- trigonal Rb<sub>3</sub>BiPa<sub>2</sub>O<sub>9</sub> (P-3m1): r²SCAN field gradient Vzz (Bi) 0.45 ×10²¹ V/m², field gradient's asymmetry (Bi) 0.00, quadrupole coupling size (Bi) 4.58 MHz, highest NQR line (Bi) 0.763 MHz, field gradient Vzz (Pa) -0.68 ×10²¹ V/m², field gradient's asymmetry (Pa) 0.00
- cubic In<sub>4</sub>GeSe<sub>4</sub> (Pa-3): r²SCAN+rVV10 field gradient Vzz (Ge) -0.31 ×10²¹ V/m², field gradient's asymmetry (Ge) 0.00, quadrupole coupling size (Ge) 1.49 MHz, highest NQR line (Ge) 0.248 MHz
- Ru4Rh5 (I4/mmm): r²SCAN field gradient Vzz (Ru) -0.23 ×10²¹ V/m², field gradient's asymmetry (Ru) 0.11, quadrupole coupling size (Ru) 2.55 MHz, highest NQR line (Ru) 0.762 MHz
- orthorhombic PdPt<sub>14</sub>Ga (Amm2): r²SCAN field gradient Vzz (Pd) 2.76 ×10²¹ V/m², field gradient's asymmetry (Pd) 0.11, quadrupole coupling size (Pd) 44.0 MHz, highest NQR line (Pd) 13.2 MHz, field gradient Vzz (Ga) 1.21 ×10²¹ V/m², field gradient's asymmetry (Ga) 0.71
- trigonal PbInCrCl<sub>6</sub> (P312): r²SCAN+U+rVV10 field gradient Vzz (Pb) 10.8 ×10²¹ V/m², field gradient's asymmetry (Pb) 0.01, field gradient Vzz (In) -0.49 ×10²¹ V/m², field gradient's asymmetry (In) 0.01, quadrupole coupling size (In) 9.15 MHz, highest NQR line (In) 1.52 MHz
- triclinic C<sub>12</sub>H<sub>12</sub>IN<sub>3</sub>O (P-1): r²SCAN+rVV10 field gradient Vzz (O) -15.6 ×10²¹ V/m², field gradient's asymmetry (O) 0.04, quadrupole coupling size (O) 9.68 MHz, highest NQR line (O) 2.90 MHz, field gradient Vzz (I) 116 ×10²¹ V/m², field gradient's asymmetry (I) 0.00
- orthorhombic AgSc<sub>6</sub>S<sub>4</sub> (Cmcm): r²SCAN field gradient Vzz (Ag) -7.39 ×10²¹ V/m², field gradient's asymmetry (Ag) 0.28
- orthorhombic FeCrO<sub>2</sub>Br<sub>2</sub> (Pmm2): r²SCAN+U+rVV10 field gradient Vzz (Fe) -3.12 ×10²¹ V/m², field gradient's asymmetry (Fe) 0.64, field gradient Vzz (Cr) -4.07 ×10²¹ V/m², field gradient's asymmetry (Cr) 0.15, quadrupole coupling size (Cr) 14.8 MHz, highest NQR line (Cr) 7.41 MHz
- tetragonal CaCuP (I4<sub>1</sub>md): r²SCAN field gradient Vzz (Ca) 0.82 ×10²¹ V/m², field gradient's asymmetry (Ca) 0.85, quadrupole coupling size (Ca) 0.810 MHz, highest NQR line (Ca) 0.160 MHz, field gradient Vzz (Cu) 11.3 ×10²¹ V/m², field gradient's asymmetry (Cu) 0.00
- tetragonal SrMgGaGe<sub>2</sub> (I-4m2): r²SCAN field gradient Vzz (Sr) 3.01 ×10²¹ V/m², field gradient's asymmetry (Sr) 0.00, quadrupole coupling size (Sr) 22.2 MHz, highest NQR line (Sr) 3.71 MHz, field gradient Vzz (Mg) -0.47 ×10²¹ V/m², field gradient's asymmetry (Mg) 0.00
- NaZnAs (P4/nmm): r²SCAN field gradient Vzz (Na) 0.01 ×10²¹ V/m², field gradient's asymmetry (Na) 0.00, quadrupole coupling size (Na) 0.024 MHz, highest NQR line (Na) 0.012 MHz, field gradient Vzz (Zn) -0.92 ×10²¹ V/m², field gradient's asymmetry (Zn) 0.00
- orthorhombic FeIrZn (Cmcm): r²SCAN field gradient Vzz (Fe) 2.63 ×10²¹ V/m², field gradient's asymmetry (Fe) 1, field gradient Vzz (Zn) -5.27 ×10²¹ V/m², field gradient's asymmetry (Zn) 0.97, quadrupole coupling size (Zn) 15.5 MHz, highest NQR line (Zn) 4.13 MHz
- monoclinic Ni<sub>2</sub>RhSn (C2/m): r²SCAN field gradient Vzz (Rh) 4.40 ×10²¹ V/m², field gradient's asymmetry (Rh) 0.36, field gradient Vzz (Sn) -3.57 ×10²¹ V/m², field gradient's asymmetry (Sn) 0.09
- monoclinic PbTcO<sub>4</sub>Br (C2/m): r²SCAN+rVV10 field gradient Vzz (Br) -14.4 ×10²¹ V/m², field gradient's asymmetry (Br) 0.67, quadrupole coupling size (Br) 108 MHz, highest NQR line (Br) 57.7 MHz
- orthorhombic NiIrO<sub>4</sub> (Cmmm): r²SCAN+U field gradient Vzz (Ni) 0.51 ×10²¹ V/m², quadrupole coupling size (Ni) 1.99 MHz, highest NQR line (Ni) 1.02 MHz
- orthorhombic Ba<sub>3</sub>Ca<sub>4</sub>Ag<sub>4</sub> (Immm): r²SCAN field gradient Vzz (Ca) 0.53 ×10²¹ V/m², field gradient's asymmetry (Ca) 0.91, quadrupole coupling size (Ca) 0.521 MHz, highest NQR line (Ca) 0.102 MHz
- Ca2Ir2Ge (C2/c): r²SCAN field gradient Vzz (Ca) 4.59 ×10²¹ V/m², field gradient's asymmetry (Ca) 0.73, quadrupole coupling size (Ca) 4.53 MHz, highest NQR line (Ca) 0.915 MHz, field gradient Vzz (Ge) -11.9 ×10²¹ V/m², field gradient's asymmetry (Ge) 0.39
- tetragonal ZnMnGa<sub>4</sub>Se<sub>8</sub> (P-4): r²SCAN+rVV10 field gradient Vzz (Zn) 0.78 ×10²¹ V/m², field gradient's asymmetry (Zn) 0.00, quadrupole coupling size (Zn) 2.31 MHz, highest NQR line (Zn) 0.692 MHz, field gradient Vzz (Mn) 0.56 ×10²¹ V/m², field gradient's asymmetry (Mn) 0.01
- monoclinic Sr2TiMoO6 (C2/m): r²SCAN+U field gradient Vzz (Sr) 2.45 ×10²¹ V/m², field gradient's asymmetry (Sr) 0.96, quadrupole coupling size (Sr) 18.1 MHz, highest NQR line (Sr) 2.77 MHz, field gradient Vzz (Ti) -2.05 ×10²¹ V/m², field gradient's asymmetry (Ti) 0.12
- Ni2InAl (P63/mmc): r²SCAN field gradient Vzz (Ni) -1.65 ×10²¹ V/m², field gradient's asymmetry (Ni) 0.00, quadrupole coupling size (Ni) 6.47 MHz, highest NQR line (Ni) 3.23 MHz, field gradient Vzz (In) -7.16 ×10²¹ V/m², field gradient's asymmetry (In) 0.00
- tetragonal HfNiCuSi<sub>2</sub> (I-4m2): r²SCAN field gradient Vzz (Hf) 4.53 ×10²¹ V/m², field gradient's asymmetry (Hf) 0.00, quadrupole coupling size (Hf) 369 MHz, highest NQR line (Hf) 79.1 MHz, field gradient Vzz (Ni) 0.61 ×10²¹ V/m², field gradient's asymmetry (Ni) 0.00
- rhombohedral LiTlSn<sub>2</sub>I<sub>6</sub> (R3): r²SCAN+rVV10 field gradient Vzz (Li) 0.00 ×10²¹ V/m², field gradient Vzz (Tl) 1.42 ×10²¹ V/m², field gradient's asymmetry (Tl) 0.00
- hexagonal YRh<sub>6</sub>Sb<sub>4</sub> (P-6m2): r²SCAN field gradient Vzz (Y) -3.24 ×10²¹ V/m², field gradient's asymmetry (Y) 0.00
- trigonal TlInUCl<sub>6</sub> (P-31c): r²SCAN+U field gradient Vzz (Cl) -3.86 ×10²¹ V/m², field gradient's asymmetry (Cl) 0.92, quadrupole coupling size (Cl) 7.62 MHz, highest NQR line (Cl) 4.31 MHz
- hexagonal TaWCo<sub>6</sub> (P-6m2): r²SCAN field gradient Vzz (Ta) -7.22 ×10²¹ V/m², field gradient's asymmetry (Ta) 0.12, quadrupole coupling size (Ta) 553 MHz, highest NQR line (Ta) 118 MHz, field gradient Vzz (W) -7.92 ×10²¹ V/m², field gradient's asymmetry (W) 0.57
- tetragonal LaFe<sub>2</sub>GeSi (I4mm): r²SCAN field gradient Vzz (Ge) 7.32 ×10²¹ V/m², field gradient's asymmetry (Ge) 0.00, quadrupole coupling size (Ge) 34.7 MHz, highest NQR line (Ge) 5.78 MHz, field gradient Vzz (Si) 3.67 ×10²¹ V/m², field gradient's asymmetry (Si) 0.00
- rhombohedral Sr<sub>4</sub>ZnRe<sub>2</sub>O<sub>12</sub> (R-3m): r²SCAN field gradient Vzz (Zn) 0.165 ×10²¹ V/m², field gradient's asymmetry (Zn) 0.00, quadrupole coupling size (Zn) 0.485 MHz, highest NQR line (Zn) 0.146 MHz, field gradient Vzz (Re) 4.34 ×10²¹ V/m², field gradient's asymmetry (Re) 0.00
- triclinic Au<sub>2</sub>SeCl<sub>2</sub> (P-1): r²SCAN+rVV10 field gradient Vzz (Se) 23.6 ×10²¹ V/m², field gradient's asymmetry (Se) 0.43
- trigonal PaNpVO<sub>6</sub> (P-31c): r²SCAN+U field gradient Vzz (V) 7.73 ×10²¹ V/m², field gradient's asymmetry (V) 0.00, quadrupole coupling size (V) 9.72 MHz, highest NQR line (V) 2.08 MHz, field gradient Vzz (O) 3.02 ×10²¹ V/m², field gradient's asymmetry (O) 0.60
- cubic NbVMn<sub>4</sub> (F-43m): r²SCAN field gradient Vzz (Nb) -0.74 ×10²¹ V/m², field gradient's asymmetry (Nb) 0.00, quadrupole coupling size (Nb) 5.69 MHz, highest NQR line (Nb) 0.949 MHz, field gradient Vzz (V) 0.71 ×10²¹ V/m², field gradient's asymmetry (V) 0.00
- tetragonal La<sub>2</sub>Ce<sub>2</sub>H<sub>9</sub> (I4/mmm): r²SCAN field gradient Vzz (La) 3.14 ×10²¹ V/m², field gradient's asymmetry (La) 0.01, quadrupole coupling size (La) 15.7 MHz, highest NQR line (La) 3.36 MHz
- monoclinic TlScSnTe<sub>3</sub> (P2<sub>1</sub>/m): r²SCAN+rVV10 field gradient Vzz (Tl) 12.3 ×10²¹ V/m², field gradient's asymmetry (Tl) 0.58, field gradient Vzz (Sc) -1.38 ×10²¹ V/m², field gradient's asymmetry (Sc) 0.08, quadrupole coupling size (Sc) 7.32 MHz, highest NQR line (Sc) 1.57 MHz